Task: estimate the r²SCAN+rVV10 result for monoclinic C4H9B5La2O15 (Cc, monoclinic).
Answer: average Bader volume per La atom 18.2 Å^3, average Bader volume per H atom 5.1 Å^3, average Bader volume per B atom 1.3 Å^3, average Bader volume per C atom 7.9 Å^3 and average Bader volume per O atom 14.7 Å^3